compound	space group	functional	result
GaRh₅Mg₂Si₂	P4/mbm, No. 127	DFT (r2SCAN)	unscreened plasma energy of the conduction electrons 3.27 eV; smallest principal Drude plasma energy ħω_p 2.22 eV; lowest bulk plasmon energy 19.59 eV; −Re(ε)/Im(ε) at a wavelength of 633 nm 0.08; total solar absorptance of an opaque surface 45 %; light transmittance τv of a 10 nm layer 31 %
Mn₂Sr₂O₄Se	Pnma, No. 62	DFT (r2SCAN)	formation energy relative to the convex hull 0.0 meV per atom; cohesion energy 5.11 eV atom⁻¹; density ρ 4.64 g/cm^3